DFT results

We ran r2SCAN+rVV10 on Nb3SBr7 (space group P3m1) and found that its d_interlayer (bulk) is 6.32 Å and its nearest atom-pair distance across the interlayer gap is 3.58 Å.

We ran r2SCAN with HSE06 band edges on Mg substituting for Cu (Mg(Cu)) in cuprite (cuprous oxide) (at the defect's most favorable μ limit) (remark: further charges may be stable) and found that its formation energy E_f of the defect with charge +1 for a Fermi level at the top of the valence band is 1.56 eV and its formation energy E_f of the defect with charge 0 for a Fermi level at the top of the valence band is 3.44 eV.

We ran r2SCAN+rVV10 on K2NaNpBr8 (space group P2/m) and found that its total magnetic moment per atom is 0.00 Bohr magnetons per atom.

We ran DFT (r2SCAN) on Ba4Bi3CuO12 (space group Im-3m) (remark: has imaginary modes; may be too low, without LO-TO splitting) and found that its largest phonon frequency in the Brillouin zone is 576 cm^-1.

We ran DFT (r2SCAN) on PtPd3 (space group Pm-3m) (on the lattice of PtNi3) and found that its mean nearest-neighbour distance is 2.562 Å and its average distance from the Pd site to its 12 nearest neighbors is 2.562 Å.

We ran r2SCAN+SOC on TaNbSn4 (space group I422) (+3% isotropic strain within the (110) plane) and found that its average DOS within approximately ±0.2 eV of the Fermi level is 0.584 states/eV per atom.

When Ca3Ag2Al4 (space group C2/m) is calculated with DFT (r2SCAN), the density of states at the Fermi energy is 0.41 per eV per atom.

We ran DFT (r2SCAN) on Ag3AsSe3 (space group R3c) and found that its electric field gradient (EFG) Vzz at silver nuclei is -13.2 ×10²¹ V/m², its electric field gradient asymmetry η at the silver nucleus is 0.60, its electric field gradient (EFG) Vzz at arsenic nuclei is -13.9 ×10²¹ V/m², its electric field gradient asymmetry η at the arsenic nucleus is 0.00, its As quadrupolar coupling constant CQ (absolute value) is 104 MHz and its maximum arsenic nuclear quadrupole resonance (NQR) frequency is 52.2 MHz.

When As substituting for Si (As(Si)) in 8H-silicon carbide (Wyckoff position 2b at (1/3, 2/3, 0.38)) is calculated with r2SCAN with HSE06 band edges (remark: further charges may be stable), the (1+/0) level relative to the valence band maximum is 2.60 eV and the (1+/0) level's depth below the conduction band minimum is 0.05 eV. Experiment gives SiC (4H, P63mc) a defect level below the conduction band of 127 meV (for As, donor, cubic site) and a defect level below the conduction band of 67 meV (for As, donor, hexagonal site, Hall effect).

When YScB12 (space group P4/mmm) is calculated with DFT (r2SCAN), the R(450 nm) is 31 %, the R(550 nm) is 27 %, the R(633 nm) is 14 % and the R(650 nm) is 12 %.

We ran DFT (r2SCAN) on SrCuIn5 (space group P4/mmm) and found that its average volume per atom is 24.9 Å3/atom.

We ran DFT (r2SCAN) on Al on Ga's site next to interstitial F in InGaZnO4 (space group P2/m) (an ordered alloy) (remark: Al_Ga–F_i can rearrange into a lower defect) and found that its (0/1−) level relative to the valence band maximum is 0.25 eV.

We ran DFT (r2SCAN) on BaSrSc2S6 (space group Cm) (remark: without LO-TO splitting) and found that its highest phonon wavenumber at q = 0 (without LO–TO splitting) is 459 cm^-1.

When davemaoite (calcium metasilicate) (space group Pm-3m) is calculated with DFT (r2SCAN), the lowest zone-center optical phonon frequency (negative if imaginary) is 233.9 cm^-1, the ε∞ (isotropic average) is 3.549, the polarization-averaged long-wavelength refractive index is 1.884 and the refractive index difference ne − no is 0.000. Experimentally, CaSiO3 (wollastonite, P-1) has a refractive index of 1.632 (at 589 nm, single listed value) and a size of the birefringence of 0.014 (single crystal, at 589 nm).

When VW2Mo (space group Immm) is calculated with DFT (r2SCAN), the DOS at the Fermi level (SOC included) is 0.42 per eV per atom.

We ran MACE-MPA-0 (machine-learned potential) on LiPdP (space group F-43m) and found that its Voigt–Reuss–Hill shear modulus is 25.69 GPa, its Hill Young's modulus EH is 69.82 GPa, its C11 is 117.5 GPa, its C12 is 64.93 GPa, its C44 is 25.31 GPa and its Voigt-Reuss-Hill Poisson ratio ν_VRH is 0.359.

When LaMgPd4Al2 (space group R-3m) is calculated with DFT (r2SCAN), the Al 3p electron count per atom (filled states) is 2.3 and the barycentre of the filled part of the Al 3p band referenced to the Fermi energy is -3.14 eV.

We ran r2SCAN+U+rVV10 on CuMn2Br6 (space group Ibam) and found that its electric field gradient (EFG) Vzz at copper nuclei is -12.2 ×10²¹ V/m², its electric field gradient asymmetry η at the copper nucleus is 0.01, its Cu quadrupolar coupling constant CQ (absolute value) is 64.7 MHz, its maximum copper nuclear quadrupole resonance (NQR) frequency is 32.4 MHz, its electric field gradient (EFG) Vzz at manganese nuclei is 2.12 ×10²¹ V/m² and its electric field gradient asymmetry η at the manganese nucleus is 0.42.

We ran DFT (r2SCAN) on K2SrNpF8 (space group Pmmm) and found that its magnitude of the spin contribution to the neptunium magnetic moment in the presence of SOC is 2.49 Bohr magnetons and its total spin magnetization with SOC is 2.89 μB per formula unit.

We ran r2SCAN+rVV10 on Mg3(PO4)2·8H2O (space group C2/c) and found that its ratio of bulk to shear moduli (K/G) is 2.06, its longitudinal sound velocity vL is 6.33 km/s, its transverse speed of sound is 3.43 km/s, its average elastic wave velocity vm is 3.83 km/s, its θD is 565 K and its minimum phonon thermal conductivity is 1.8 W/m-K.

We ran optB88-vdW on Ru5RhPt2 (space group P3m1) (remark: doubtful: it includes the strain energy of another functional's geometry) and found that its E_form is 0.01 eV atom⁻¹.

We ran r2SCAN+rVV10 on GaZr4Se8 (space group R-3m) and found that its free-carrier plasma frequency is 2.11 eV, its r.m.s. Fermi speed is 3.55 ×10⁵ m/s, its ρλ is 41.5 ×10⁻¹⁶ Ω m², its minimum plasma frequency is 0.84 eV, its Drude plasma energy (maximum over directions) is 2.51 eV and its electrical resistivity times electron mean free path (ρ·λ) for transport along the best axis is 29.6 ×10⁻¹⁶ Ω m².

When a CaRhBi(201) slab (space group Pnma) is calculated with r2SCAN+rVV10, the γ_surf is 1.01 J/m2.

When a native N interstitial (N(i)) in wurtzite aluminum nitride is calculated with DFT (r2SCAN), the metastable (2−/3−) level relative to the valence band maximum is 3.72 eV.

We ran r2SCAN+rVV10 on C6H3FeN2O5 (space group C2/c) and found that its formation energy relative to the convex hull is 195 meV/atom, its crystal binding energy relative to isolated atoms is 5.44 eV atom⁻¹ and its crystallographic density Dx is 2.33 g/cm³.

We ran hybrid DFT (HSE06) on Na2PbPuSe4 (space group P2/m) and found that its calculated band gap is 0.65 eV.

When Rb2CoCl4 (space group Pnma) is calculated with r2SCAN+U+rVV10, the electric field gradient (EFG) Vzz at cobalt nuclei is -0.92 ×10²¹ V/m², the electric field gradient asymmetry η at the cobalt nucleus is 0.96, the Co quadrupolar coupling constant CQ (absolute value) is 9.31 MHz and the maximum cobalt nuclear quadrupole resonance (NQR) frequency is 1.80 MHz.

When Cd vacancy in CdS (space group P63mc) (site 2b at 1/3 2/3 0.25, in the growth that favours it most) is calculated with r2SCAN+rVV10 with HSE06 band edges (remark: further charges may be stable), the formation energy E_f of the defect with charge +4 for a Fermi level at the top of the valence band is 1.68 eV, the formation energy E_f of the defect with charge +3 for a Fermi level at the top of the valence band is 1.60 eV, the formation energy E_f of the defect with charge +2 for a Fermi level at the top of the valence band is 1.41 eV, the formation energy E_f of the defect with charge 0 for a Fermi level at the top of the valence band is 2.65 eV, the formation energy E_f of the defect with charge -1 for a Fermi level at the top of the valence band is 3.30 eV and the formation energy E_f of the defect with charge -2 for a Fermi level at the top of the valence band is 4.53 eV.

When CsHg3 (space group P6_3/mmc) is calculated with r2SCAN+rVV10, the E_form is -0.23 eV atom⁻¹.

We ran r2SCAN+rVV10 on KAg2InCl6 (space group R3) and found that its K 3p electron count per atom (filled states) is 6.0, its normalized first moment of the occupied K 3p projected density of states about the VBM is -12.47 eV, its Ag 4d electron count per atom (filled states) is 9.9, its normalized first moment of the occupied Ag 4d projected density of states about the VBM is -1.88 eV, its In 5s electron count per atom (filled states) is 0.8 and its normalized first moment of the occupied In 5s projected density of states about the VBM is -7.32 eV.

We ran DFT (r2SCAN) on Ag2Au3 (space group I4/mmm) and found that its density of states at the Fermi energy is 0.26 per eV per atom.

When CaPd4Bi (space group F-43m) is calculated with DFT (r2SCAN), the calculated SOC-corrected band gap is 0.00 eV.